Calculated properties

PBEsol+DMFT gives Cu3 O5 Sr2 (space group Immm) (-2.25% (001) biaxial strain) a largest lasting moment of a d shell in the paramagnet of 0.741 μB and a largest instantaneous moment of a d shell of 0.944 μB.
PBEsol+DMFT gives a Ni3 Sb1(111) slab (space group Pm-3m) (4.2 Å thick) a largest lasting moment of a d shell in the paramagnet of 0.189 μB and a largest instantaneous moment of a d shell of 0.997 μB.
PBEsol+DMFT predicts that Se substituting for B (site 1 of 4) in Fe5NiB6 (space group Amm2) (1 in 18) has a largest lasting moment of a d shell in the paramagnet of 0.575 μB and a largest instantaneous moment of a d shell of 1.777 μB.
PBEsol+DMFT predicts that Ru3Co (space group Immm) has a largest lasting moment of a d shell in the paramagnet of 1.335 μB, a largest instantaneous moment of a d shell of 1.808 μB and a mass enhancement of the quasiparticles of 2.628.
PBEsol+DMFT predicts that Ba2 Mn1 O6 Te1 (space group P4/mmm) (P4/mmm ordered phase, 67% dissimilar pairs) has a largest lasting moment of a d shell in the paramagnet of 4.669 μB and a largest instantaneous moment of a d shell of 4.707 μB.
PBEsol+DMFT predicts that La2 Ni3 Sb4 Zn1 (space group P-4m2) (-1% axial strain in the [110] direction) has a largest lasting moment of a d shell in the paramagnet of 0.046 μB, a largest instantaneous moment of a d shell of 0.930 μB and a mass enhancement of the quasiparticles of 1.129.
PBEsol+DMFT predicts that CoPd (space group P-6m2) has a largest lasting moment of a d shell in the paramagnet of 1.840 μB and a largest instantaneous moment of a d shell of 2.009 μB.
PBEsol+DMFT gives B4 Ta3 Ti1 (space group Pmm2) a largest lasting moment of a d shell in the paramagnet of 0.040 μB, a largest instantaneous moment of a d shell of 1.559 μB and a mass enhancement of the quasiparticles of 1.027.
PBEsol+DMFT predicts that Nb2GaAl3 (space group R-3m) has a largest lasting moment of a d shell in the paramagnet of 0.131 μB, a largest instantaneous moment of a d shell of 1.753 μB and a mass enhancement of the quasiparticles of 1.098.
PBEsol+DMFT gives Co3 Mn4 (space group R-3) a largest lasting moment of a d shell in the paramagnet of 3.287 μB and a largest instantaneous moment of a d shell of 3.508 μB.
PBEsol+DMFT gives Cl2 Hg1 Mn1 (space group C2/m) a largest lasting moment of a d shell in the paramagnet of 4.854 μB and a largest instantaneous moment of a d shell of 4.869 μB.
PBEsol+DMFT predicts that Au1 Ni5 (space group Cmmm) has a largest lasting moment of a d shell in the paramagnet of 0.357 μB, a largest instantaneous moment of a d shell of 1.034 μB and a mass enhancement of the quasiparticles of 2.430.
PBEsol+DMFT predicts that L10 CoPt has a largest lasting moment of a d shell in the paramagnet of 1.406 μB, a largest instantaneous moment of a d shell of 1.849 μB and a mass enhancement of the quasiparticles of 3.268.
PBEsol+DMFT predicts that dicobalt boride (Co2B) (space group I4/mcm) has a largest lasting moment of a d shell in the paramagnet of 0.433 μB, a largest instantaneous moment of a d shell of 1.483 μB and a mass enhancement of the quasiparticles of 1.740.
PBEsol+DMFT predicts that Zn5NiV4O16 (space group C2/m) has a largest lasting moment of a d shell in the paramagnet of 1.842 μB and a largest instantaneous moment of a d shell of 1.891 μB.
PBEsol+DMFT gives Al3 Ge2 La2 Lu1 Ni1 (space group Amm2) (+1% axial strain in the [010] direction) a largest lasting moment of a d shell in the paramagnet of 0.076 μB, a largest instantaneous moment of a d shell of 1.011 μB and a mass enhancement of the quasiparticles of 1.070.
PBEsol+DMFT predicts that D022 VNi3 (space group I4/mmm) has a largest lasting moment of a d shell in the paramagnet of 0.250 μB, a largest instantaneous moment of a d shell of 1.907 μB and a mass enhancement of the quasiparticles of 1.411.
PBEsol+DMFT predicts that Co1 Pt1 Ti1 Zn1 (space group F-43m) (constrained to the TiCoNiZn lattice) has a largest lasting moment of a d shell in the paramagnet of 0.508 μB, a largest instantaneous moment of a d shell of 1.592 μB and a mass enhancement of the quasiparticles of 1.736.
PBEsol+DMFT predicts that Al1 Co2 Ni1 Pt2 (space group C2/m) (+3% axial strain in the [001] direction) has a largest lasting moment of a d shell in the paramagnet of 1.076 μB, a largest instantaneous moment of a d shell of 1.681 μB and a mass enhancement of the quasiparticles of 2.511.
PBEsol+DMFT predicts that Cr1 Fe6 Ge6 (space group P6/mmm) has a largest lasting moment of a d shell in the paramagnet of 3.981 μB and a largest instantaneous moment of a d shell of 4.128 μB.
PBEsol+DMFT predicts that Co6 Mn1 Sn3 Zr2 (space group Immm) has a largest lasting moment of a d shell in the paramagnet of 3.677 μB and a largest instantaneous moment of a d shell of 3.808 μB.
PBEsol+DMFT predicts that La2Ni4Al3Si (space group P-4m2) has a largest lasting moment of a d shell in the paramagnet of 0.084 μB, a largest instantaneous moment of a d shell of 0.987 μB and a mass enhancement of the quasiparticles of 1.137.
PBEsol+DMFT gives C1 Ta1 Te2 V1 (space group P3m1) a largest lasting moment of a d shell in the paramagnet of 0.148 μB, a largest instantaneous moment of a d shell of 1.826 μB and a mass enhancement of the quasiparticles of 1.159.
PBEsol+DMFT gives Fe1 Pd1 Pt4 Sb1 (space group P4/mmm) a largest lasting moment of a d shell in the paramagnet of 3.051 μB and a largest instantaneous moment of a d shell of 3.161 μB.